Calculated properties

MoTl₂F₅ (C2/c)
functional: r²SCAN+U
⟨V_Bader⟩(Tl): 28.9 Å^3
⟨V_Bader⟩(Mo): 12.9 Å^3
⟨V_Bader⟩(F): 14.8 Å^3

manganese chromate (MnCrO₄) (Cmcm)
functional: r²SCAN+U
⟨V_Bader⟩(Mn): 9.3 Å^3
⟨V_Bader⟩(Cr): 7.3 Å^3
⟨V_Bader⟩(O): 14.8 Å^3

TaCs₂I₄Cl₂ (C2/m)
functional: r²SCAN+rVV10
⟨V_Bader⟩(Cs): 38.4 Å^3
⟨V_Bader⟩(Ta): 14.5 Å^3
⟨V_Bader⟩(I): 48.1 Å^3
⟨V_Bader⟩(Cl): 32.1 Å^3

Au₂AgMn (I-4m2)
functional: DFT (r2SCAN)
⟨V_Bader⟩(Mn): 11.6 Å^3
⟨V_Bader⟩(Ag): 16.2 Å^3
⟨V_Bader⟩(Au): 19.9 Å^3

Fe₂ZrSiP (I4mm)
functional: DFT (r2SCAN)
⟨V_Bader⟩(Zr): 13.4 Å^3
⟨V_Bader⟩(Fe): 11.7 Å^3
⟨V_Bader⟩(Si): 12.8 Å^3
⟨V_Bader⟩(P): 16.1 Å^3

Yb₂Cu₃Te₄O₁₂Cl₄ (P-1)
functional: r²SCAN+U+rVV10
⟨V_Bader⟩(Yb): 12.0 Å^3
⟨V_Bader⟩(Cu): 10.2 Å^3
⟨V_Bader⟩(Te): 18.2 Å^3
⟨V_Bader⟩(Cl): 26.0 Å^3
⟨V_Bader⟩(O): 13.1 Å^3

BaCs₆O₄ (P6₃mc)
functional: r²SCAN+rVV10
⟨V_Bader⟩(Cs): 33.5 Å^3
⟨V_Bader⟩(Ba): 24.0 Å^3
⟨V_Bader⟩(O): 19.5 Å^3

Nb2RuB2 (P4/mnc)
functional: DFT (r2SCAN)
⟨V_Bader⟩(Nb): 11.9 Å^3
⟨V_Bader⟩(Ru): 15.8 Å^3
⟨V_Bader⟩(B): 9.8 Å^3

Zn₂Au₆Ca (P6/mmm)
functional: DFT (r2SCAN)
⟨V_Bader⟩(Ca): 13.5 Å^3
⟨V_Bader⟩(Au): 24.3 Å^3
⟨V_Bader⟩(Zn): 15.0 Å^3

C₁₂H₁₈N₄Se₂ (C2/c)
functional: r²SCAN+rVV10
⟨V_Bader⟩(C): 9.0 Å^3
⟨V_Bader⟩(H): 6.1 Å^3
⟨V_Bader⟩(N): 10.5 Å^3
⟨V_Bader⟩(Se): 37.2 Å^3

Li₂RbBr₂Cl (Cmcm)
functional: r²SCAN+rVV10
⟨V_Bader⟩(Rb): 30.5 Å^3
⟨V_Bader⟩(Li): 3.5 Å^3
⟨V_Bader⟩(Br): 44.2 Å^3
⟨V_Bader⟩(Cl): 35.5 Å^3

AlGa₂PdSc₄ (R-3m)
functional: DFT (r2SCAN)
⟨V_Bader⟩(Sc): 11.9 Å^3
⟨V_Bader⟩(Pd): 26.6 Å^3
⟨V_Bader⟩(Ga): 25.1 Å^3
⟨V_Bader⟩(Al): 25.3 Å^3

Hg₃Ho (P6₃/mmc)
functional: DFT (r2SCAN)
⟨V_Bader⟩(Ho): 16.8 Å^3
⟨V_Bader⟩(Hg): 25.1 Å^3

La3IrSi3 (C2/m)
functional: DFT (r2SCAN)
⟨V_Bader⟩(La): 24.1 Å^3
⟨V_Bader⟩(Ir): 26.1 Å^3
⟨V_Bader⟩(Si): 22.8 Å^3

Ga₃FeLa₄O₁₂ (P-1)
functional: r²SCAN+U
⟨V_Bader⟩(La): 17.4 Å^3
⟨V_Bader⟩(Fe): 7.2 Å^3
⟨V_Bader⟩(Ga): 6.7 Å^3
⟨V_Bader⟩(O): 11.8 Å^3

HgPbRbBr₅ (C2/c)
functional: r²SCAN+rVV10
⟨V_Bader⟩(Rb): 30.1 Å^3
⟨V_Bader⟩(Pb): 25.6 Å^3
⟨V_Bader⟩(Hg): 26.8 Å^3
⟨V_Bader⟩(Br): 42.0 Å^3

TcLiNaF₆ (P-31c)
functional: DFT (r2SCAN)
⟨V_Bader⟩(Na): 8.3 Å^3
⟨V_Bader⟩(Li): 2.9 Å^3
⟨V_Bader⟩(Tc): 10.5 Å^3
⟨V_Bader⟩(F): 15.3 Å^3

NiCoSr (Imma)
functional: DFT (r2SCAN)
⟨V_Bader⟩(Sr): 16.9 Å^3
⟨V_Bader⟩(Ni): 17.9 Å^3
⟨V_Bader⟩(Co): 17.3 Å^3

Rb4SrU3O12 (Im-3m)
functional: DFT (r2SCAN)
⟨V_Bader⟩(Rb): 23.3 Å^3
⟨V_Bader⟩(Sr): 16.5 Å^3
⟨V_Bader⟩(U): 14.3 Å^3
⟨V_Bader⟩(O): 15.4 Å^3

Ti₂La₂O₅S₂ (I4/mmm)
functional: DFT (r2SCAN)
⟨V_Bader⟩(La): 17.7 Å^3
⟨V_Bader⟩(Ti): 7.6 Å^3
⟨V_Bader⟩(O): 15.0 Å^3
⟨V_Bader⟩(S): 24.6 Å^3

V₇P₆O₂₄ (P-1)
functional: r²SCAN+U
⟨V_Bader⟩(V): 9.5 Å^3
⟨V_Bader⟩(P): 2.7 Å^3
⟨V_Bader⟩(O): 13.7 Å^3

Fe₂₅Ba₆S₂₇ (P-4m2)
functional: DFT (r2SCAN)
⟨V_Bader⟩(Ba): 25.9 Å^3
⟨V_Bader⟩(Fe): 12.1 Å^3
⟨V_Bader⟩(S): 24.5 Å^3

Fe₅MnTi₆ (Cmmm)
functional: DFT (r2SCAN)
⟨V_Bader⟩(Ti): 9.5 Å^3
⟨V_Bader⟩(Mn): 15.4 Å^3
⟨V_Bader⟩(Fe): 16.1 Å^3

Zn₃Zr₁₂Sc (P4/mmm)
functional: DFT (r2SCAN)
⟨V_Bader⟩(Sc): 13.3 Å^3
⟨V_Bader⟩(Zr): 21.4 Å^3
⟨V_Bader⟩(Zn): 23.1 Å^3

C₄H₄BrCuO₄PS (P2₁/c)
functional: r²SCAN+rVV10
⟨V_Bader⟩(Cu): 10.7 Å^3
⟨V_Bader⟩(H): 3.8 Å^3
⟨V_Bader⟩(C): 11.6 Å^3
⟨V_Bader⟩(P): 3.3 Å^3
⟨V_Bader⟩(O): 15.2 Å^3
⟨V_Bader⟩(S): 25.2 Å^3

Mn4Pd7Pt (P-1)
functional: DFT (r2SCAN)
⟨V_Bader⟩(Mn): 11.3 Å^3
⟨V_Bader⟩(Pd): 16.4 Å^3
⟨V_Bader⟩(Pt): 18.8 Å^3

Cs2HgU2Te6 (C2/m)
functional: r²SCAN+rVV10
⟨V_Bader⟩(Cs): 40.4 Å^3
⟨V_Bader⟩(Hg): 27.1 Å^3
⟨V_Bader⟩(U): 23.1 Å^3
⟨V_Bader⟩(Te): 47.8 Å^3

Pd₃CoAg₃O₈ (C2/m)
functional: r²SCAN+U
⟨V_Bader⟩(Ag): 17.7 Å^3
⟨V_Bader⟩(Co): 7.1 Å^3
⟨V_Bader⟩(Pd): 12.2 Å^3
⟨V_Bader⟩(O): 10.8 Å^3

V₂HoK₃O₈ (P-3m1)
functional: DFT (r2SCAN)
⟨V_Bader⟩(K): 19.5 Å^3
⟨V_Bader⟩(Ho): 13.0 Å^3
⟨V_Bader⟩(V): 7.5 Å^3
⟨V_Bader⟩(O): 17.5 Å^3

HfZr2NiRh2Al3 (Amm2)
functional: DFT (r2SCAN)
⟨V_Bader⟩(Hf): 14.0 Å^3
⟨V_Bader⟩(Zr): 13.9 Å^3
⟨V_Bader⟩(Ni): 24.6 Å^3
⟨V_Bader⟩(Rh): 25.7 Å^3
⟨V_Bader⟩(Al): 10.5 Å^3

Mn₂NbTi₃ (P4/mmm)
functional: DFT (r2SCAN)
⟨V_Bader⟩(Ti): 10.8 Å^3
⟨V_Bader⟩(Nb): 21.8 Å^3
⟨V_Bader⟩(Mn): 17.3 Å^3

Li₂Ag₄P₆O₁₈·2H₂O (P-1)
functional: DFT (r2SCAN)
⟨V_Bader⟩(Li): 3.1 Å^3
⟨V_Bader⟩(Ag): 19.7 Å^3
⟨V_Bader⟩(H): 1.7 Å^3
⟨V_Bader⟩(P): 2.9 Å^3
⟨V_Bader⟩(O): 16.0 Å^3